DFT results

Q: What does DFT-PBEsol give for BaCaHgAs<sub>2</sub> (space group Cmc2<sub>1</sub>)?
A: The unit cell volume (20 atoms) is 550.8 Å³.